Ru2SrSiGe (I4mm) by vdW-DF2 => conventional cell volume (Z = 2) 206.3 Å³
rocksalt SrTe by SevenNet-l3i5+D3(BJ) (machine-learned potential) => volume of the conventional unit cell 290.1 Å³, number of atoms in the cell 8
HfV4Zr (F-43m) by optB88-vdW => unit cell volume (24 atoms) 389.0 Å³
Zn2CdSTe2 (I-4m2) by Stillinger-Weber (force field) => cell volume 323.3 Å³, number of formula units Z 2
Zr2HfN (Immm) by MACE-MPA-0 (machine-learned potential) => unit cell volume (Z = 2) 145.4 Å³
Bi2Ca (Cmcm) by GGA-PBEsol => cell volume 358.4 Å³, number of formula units Z 4, volume per atom 29.87 Å³
Cu4CaO3 (Ima2) by r²SCAN => volume of the unit cell (Z = 8) 807.0 Å³
V2NiO6 (C2/c) by r²SCAN+U+rVV10 => unit cell volume (Z = 4) 464.0 Å³
AgW5 (Cmmm) by PET-OMat-S (machine-learned potential) => cell volume V 196.8 Å³, number of atoms in the cell 12, volume per atom 16.40 Å³
hexagonal K3Sb by DFT-LDA => cell volume 311.5 Å³, number of formula units Z 2
antiperovskite CuCo3N by r²SCAN => cell volume (Z = 1) 51.63 Å³, volume per atom 10.33 Å³
NaBF4 (P4/nmm) by r²SCAN+rVV10 => cell volume V 157.9 Å³, number of atoms in the cell 12
Pb2Cd2Se3Te (P3m1) by GGA-PBEsol => unit cell volume 274.1 Å³, number of atoms in the cell 8
W3Ti (Fm-3m) by EAM (force field) => volume of the unit cell 261.3 Å³, number of atoms in the cell 16, volume per atom 16.33 Å³
GaAlIn4P2As4 (P1) by GGA-PBEsol => conventional cell volume 303.5 Å³, number of formula units Z 1
Mn3TeO6 (R3) by r²SCAN+U => cell volume V (hexagonal axes, Z = 3) 350.4 Å³
Au2ThK2Te4 (C2/m) by r²SCAN => cell volume (18 atoms) 621.8 Å³
W2S3O3 (C2/m) by HSE (remark: doubtful: it relaxed to a cell whose proportions differ from the given one's by over 8%) => cell volume (Z = 2) 370.9 Å³, volume per atom 23.18 Å³
NaN3 (Pnnm) by HSE => volume of the unit cell (8 atoms) 115.3 Å³, volume per atom 14.41 Å³
GaCs3OS2 (P21/c) by r²SCAN => cell volume V (28 atoms) 887.3 Å³
AlB2As3 (I-4m2) by r²SCAN => unit cell volume (12 atoms) 198.6 Å³
CrW2ZrN2 (P4mm) by GGA-PBEsol => volume of the unit cell (6 atoms) 70.72 Å³
alpha-quartz SiO2 (P3121) by r²SCAN+U => cell volume 113.9 Å³, number of atoms in the cell 9
Al4Ru3Li (Im-3m) by r²SCAN => volume of the unit cell (Z = 2) 212.2 Å³
ZnPb6Te7 (R-3m) by GFN1-xTB (tight binding) => cell volume (hexagonal axes, 42 atoms) 1234 Å³, volume per atom 29.39 Å³
Zn2HgCdS4 (P-42m) by PET-OMAD-S (machine-learned potential) => cell volume V 175.4 Å³, number of atoms in the cell 8
luzonite-type GaIn3As4 (P-43m) by r²SCAN+rVV10 => unit-cell volume 213.1 Å³, number of formula units Z 1
Ni12Fe3Mn (P4/mmm) by GGA-PBEsol => cell volume V (16 atoms) 170.7 Å³
löllingite-type RuAs2 by rSCAN => conventional cell volume (Z = 2) 101.2 Å³
eta-InCu2 by GGA-PBEsol => unit-cell volume 88.02 Å³, number of atoms in the cell 6
VHfN2 (P-6m2) by GGA-PBE => unit cell volume 40.76 Å³, number of formula units Z 1, volume per atom 10.19 Å³
AsI3 (R-3) by MS2 => unit-cell volume (hexagonal axes) 999.6 Å³, number of atoms in the cell 24